| crystal | space group | method | remark | result |
|---|---|---|---|---|
| NH4V3O7 | No. 2 | hybrid DFT (HSE06) | - | ε_inf 4.38; RI 2.09; optical anisotropy Δn 0.322; sub-bandgap reflectance 0.125; optical polarizability 18.3 Å³ per formula unit |
| alpha-Bi(SeO3)Cl | - | hybrid DFT (HSE06) | - | ε_inf 3.91; RI 1.98; optical anisotropy Δn 0.185; sub-bandgap reflectance 0.108; optical polarizability 13.3 Å³ per formula unit |
| LaCO | No. 12 | DFT (r2SCAN) | - | ε_inf 4.34; lattice contribution to the permittivity ε_latt 9.92; RI 2.08; optical anisotropy Δn 0.136; sub-bandgap reflectance 0.123; optical polarizability 6.53 Å³ per formula unit |
| Gd4Ga2O9 | No. 14 | r2SCAN and HSE06 | - | ε_inf 3.57; lattice contribution to the permittivity ε_latt 11.2; RI 1.89; optical anisotropy Δn 0.027; sub-bandgap reflectance 0.095; optical polarizability 23.9 Å³ per formula unit |
| RbGeI3 | No. 19 | hybrid DFT (HSE06) | - | ε_inf 5.02; RI 2.24; optical anisotropy Δn 0.213; sub-bandgap reflectance 0.147; optical polarizability 26.1 Å³ per formula unit |
| Ca3Ga2P4 | Pnnm | DFT (r2SCAN) | - | ε_inf 8.80; lattice contribution to the permittivity ε_latt 7.57; RI 2.97; optical anisotropy Δn 0.166; sub-bandgap reflectance 0.246; optical polarizability 34.3 Å³ per formula unit |
| BaNb2O6 | Pmma | DFT (r2SCAN) | has imaginary modes | ε_inf 5.25; RI 2.29; optical anisotropy Δn 0.304; sub-bandgap reflectance 0.154; optical polarizability 17.8 Å³ per formula unit; maximum polar LO phonon wavenumber 897 cm^-1 |
| Mg2InTaN4 | No. 121 | DFT (r2SCAN) | - | ε_inf 5.28; lattice contribution to the permittivity ε_latt 4.57; RI 2.30; optical anisotropy Δn 0.184; sub-bandgap reflectance 0.155; optical polarizability 15.4 Å³ per formula unit |
| Sr4Mn3O8Cl2 | No. 139 | r2SCAN+U and HSE06 | - | ε_inf 4.70; lattice contribution to the permittivity ε_latt 13.7; RI 2.17; optical anisotropy Δn 0.081; sub-bandgap reflectance 0.136; optical polarizability 31.8 Å³ per formula unit |
| BaLaGaSe4 | P21/m | r2SCAN and r2SCAN+rVV10 | has imaginary modes | ε_inf 6.14; RI 2.48; optical anisotropy Δn 0.114; sub-bandgap reflectance 0.181; optical polarizability 30.3 Å³ per formula unit; maximum polar LO phonon wavenumber 283 cm^-1 |
| Zr2N2Se | No. 194 | hybrid DFT (HSE06) | - | ε_inf 8.69; RI 2.95; optical anisotropy Δn 0.097; sub-bandgap reflectance 0.244; optical polarizability 13.2 Å³ per formula unit |
| SrFe12O19 | No. 194 | hybrid DFT (HSE06) | - | ε_inf 5.56; RI 2.36; optical anisotropy Δn 0.141; sub-bandgap reflectance 0.163; optical polarizability 50.0 Å³ per formula unit |
| Na4SrSi3O9 | No. 155 | hybrid DFT (HSE06) | - | ε_inf 2.45; RI 1.57; optical anisotropy Δn 0.008; sub-bandgap reflectance 0.049; optical polarizability 17.1 Å³ per formula unit |
| Ca2MnSbO6 | No. 2 | hybrid DFT (HSE06) | - | ε_inf 4.17; RI 2.04; optical anisotropy Δn 0.100; sub-bandgap reflectance 0.117; optical polarizability 14.4 Å³ per formula unit |
| SrAl2O4 | C2 | DFT (r2SCAN) | - | ε_inf 2.75; frequency of the lowest Γ-point optical mode 73 cm^-1; wavenumber of the highest vibrational mode at the Brillouin zone center with TO–LO splitting 946 cm^-1 |
| BaGaAsO | No. 186 | DFT (r2SCAN) | - | ε_inf 7.68; lattice contribution to the permittivity ε_latt 5.92; RI 2.77; optical anisotropy Δn 0.771; sub-bandgap reflectance 0.221; optical polarizability 15.2 Å³ per formula unit |